At the DFT-PBE level, Pr3Ni2Ga2 [Pbcm, No. 57] shows a cell volume of 616.3 Å³ and a number of atoms in the cell of 28.

According to r2SCAN+rVV10, SrLaAuSe3 [P21/m] has a unit cell volume (12 atoms) of 331.3 Å³.

According to MACE-MPA-0 (machine-learned potential), CaMgY2 [P4/mmm, No. 123] has a volume of the conventional unit cell (4 atoms) of 129.0 Å³.

According to rigid-ion Morse (force field), Ruddlesden-Popper Sr2TiO4 [I4/mmm, No. 139] has a unit cell volume (Z = 2) of 193.8 Å³.

At the DFT-PBEsol level, TaWMo2 [Imm2, No. 44] shows a unit cell volume (8 atoms) of 127.3 Å³ and a volume per atom of 15.91 Å³.

According to PET-OMAD-S (machine-learned potential), Ba4TeO3 [Pm-3m] has a cell volume of 224.3 Å³, a number of atoms in the cell of 8 and a volume per atom of 28.04 Å³.

According to DFT-PBEsol, Ti2Fe2In [P4/mbm, No. 127] has a unit cell volume (Z = 2) of 146.3 Å³.

According to DFT (r2SCAN), Y2RhAl [P21/m] has a volume of the unit cell (Z = 2) of 187.2 Å³.

According to DFT-PBEsol, Li2YScTe4 [Cmmm, No. 65] has a cell volume V (Z = 2) of 414.1 Å³.

According to DFT-PBEsol, NbPt [P4/mmm] has a unit-cell volume of 31.66 Å³, a number of atoms in the cell of 2 and a volume per atom of 15.83 Å³.

At the SevenNet-0 (machine-learned potential) level, TiSnSi2O8 [P-4m2, No. 115] shows a cell volume V (12 atoms) of 262.6 Å³.

At the DFT (r2SCAN) level, CoNiSi4 [Pmmn, No. 59] shows a unit-cell volume of 151.6 Å³ and a number of atoms in the cell of 12.

At the PET-OMAD-S (machine-learned potential) level, Mg2CdHg2Te5 [F222, No. 22] shows a unit cell volume of 1361 Å³ and a number of atoms in the cell of 40.

According to DFT (r2SCAN), Pb8Cr7OsO32 [P1] has a unit cell volume of 713.8 Å³ and a number of atoms in the cell of 48.

According to BEEF-vdW, Ge3Si2C3 [Fmm2, No. 42] has a unit cell volume of 439.5 Å³, a number of atoms in the cell of 32 and a volume per atom of 13.73 Å³.

According to DFT-PBE, rock-salt InN [Fm-3m] has a volume of the unit cell of 103.7 Å³ and a number of atoms in the cell of 8.

At the DFT-PBEsol level, CoNiB2 [P2_1/m, No. 11] shows a conventional cell volume (8 atoms) of 61.66 Å³.

At the PBE0 level, β-FeB shows a conventional cell volume (8 atoms) of 70.64 Å³.

At the PBE+U level, Rb2CrMo3O12 [R-3m, No. 166] shows a unit cell volume (hexagonal axes) of 808.4 Å³ and a number of atoms in the cell of 54.

At the DFT (r2SCAN) level, La3Y2NbN6 [C2/m, No. 12] shows a cell volume (24 atoms) of 367.0 Å³.

According to PET-OMat-S (machine-learned potential), Pb2CdAs2 [Cmc2_1, No. 36] has a volume of the conventional unit cell of 571.2 Å³ and a number of formula units Z of 4.

According to DFT (r2SCAN), Ba2ZnBr6 [Fm-3m, No. 225] has a cell volume V (36 atoms) of 1081 Å³.

At the r2SCAN+rVV10 level, Cs5NpSe6 [C2/m, No. 12] shows a conventional cell volume (Z = 2) of 965.3 Å³.

According to SevenNet-l3i5 (machine-learned potential), CuRhF6 [R-3, No. 148] has a volume of the conventional unit cell (hexagonal axes, Z = 3) of 305.0 Å³.